Calculated properties

1. V-Fe-W compound V4Fe3W (space group Im-3m): OFR2 (remark: another spin order may be lower) net magnetic moment 1.77 μB per formula unit
2. Sr2GeSi (space group Amm2): r2SCAN+rVV10 total magnetic moment 0.00 μB/formula unit
3. Fe-Ga-Sn compound Fe10Ga5Sn (space group Immm): GGA-PBEsol (remark: another spin order may be lower) net magnetic moment 19.21 μB/formula unit
4. Al2(SeO4)3 (space group R-3): r²SCAN total magnetic moment 0.00 μB per formula unit
5. Sr3Ti2Si(BO3)6 (space group P-1): r²SCAN total spin moment 0.00 μB per formula unit
6. Si2Se3 (space group P-1): r2SCAN+rVV10 total spin moment per formula unit 0.00 μB
7. europium lutetium aluminum oxide (EuLuAl2O6) (space group Pmc21): r²SCAN net magnetic moment 6.0 μB/formula unit
8. praseodymium nickel silicide (PrNiSi) (space group P4/nmm): r2SCAN+SOC (remark: 4f moments left out) magnetic moment 0.02 μB per formula unit
9. gold indium oxide (AuInO2) (space group P63/mmc): r²SCAN net magnetic moment 0.00 μB/formula unit
10. Sc2O2Te (space group P-3m1): r²SCAN total magnetization 0.00 μB per formula unit
11. cesium cadmium manganese chloride (CsCdMnCl6) (space group C2): r2SCAN+U+rVV10 net magnetic moment 4.00 μB/formula unit
12. calcium iridium silicide (CaIrSi3) (space group I4mm): r2SCAN+rVV10 net moment 0.00 μB/formula unit
13. manganese telluride (MnTe2) (space group P-3m1): HSE total magnetic moment 3.1 μB per formula unit
14. Cu2ZnSiSe2S2 (space group Pmn21): r²SCAN magnetic moment 0.00 μB/formula unit
15. lanthanum mercury germanide (La2HgGe2) (space group P4/mbm): r²SCAN total magnetic moment 0.00 μB/formula unit
16. titanium selenide (Ti3Se) (space group P42/n): r²SCAN net magnetic moment 0.00 μB/formula unit
17. mercury cadmium telluride (Hg4CdTe5) (space group P21): r2SCAN+rVV10 total spin moment 0.00 μB per formula unit
18. Rb-Tl-Ga-Sn compound Rb2TlGaSn4 (space group Cc): r²SCAN total spin moment per formula unit 0.00 μB
19. Mo5B2P (space group I4/mcm): r²SCAN net moment 0.00 μB/formula unit
20. silver zinc indium sulfide (AgZn2InS4) (space group I-42m): r²SCAN total magnetic moment per formula unit 0.00 Bohr magnetons
21. Mg15Sn16GeP32 (space group I-4): r2SCANh net magnetic moment 0.00 μB/formula unit
22. Ho-Pd-Ga compound HoPdGa (space group Pnma): GGA-PBEsol (remark: 4f moments left out) magnetic moment per formula unit 0.00 μB
23. Co-Be compound CoBe2 (space group P-62m): r²SCAN total magnetic moment 0.00 μB/formula unit
24. CaGaCH (space group P4/nmm): r²SCAN magnetic moment 0.00 μB per formula unit
25. chromium germanide (Cr3Ge) (space group Pm-3n): GGA-PBEsol total spin moment per formula unit 0.00 μB
26. Cs-Pd compound Cs2Pd (space group P63/mmc): r2SCAN+rVV10 net magnetic moment 0.00 μB/formula unit
27. Rh-Co-Ru compound Rh3Co3Ru2 (space group P2/m): r²SCAN (remark: another spin order may be lower) magnetic moment 9.55 μB/formula unit
28. sodium mercury antimonide (NaHgSb) (space group P63mc): r2SCAN+rVV10 total spin moment 0.00 μB per formula unit
29. gadolinium gallium aluminum oxide (GdGa2AlO6) (space group Cm): GGA-PBEsol (remark: another spin order may be lower) total magnetization 7.0 μB per formula unit
30. ZnNiSi2O6 (space group C2/c): GGA-PBE (remark: other calculations of this phase find no net moment) total magnetic moment per formula unit 2.0 Bohr magnetons
31. Co-Al compound Co3Al (space group Fm-3m): r2SCAN+SOC total magnetic moment per formula unit 4.81 Bohr magnetons
32. manganese oxide (MnO2) (space group I41/amd): r2SCANh total magnetic moment per formula unit 0.00 Bohr magnetons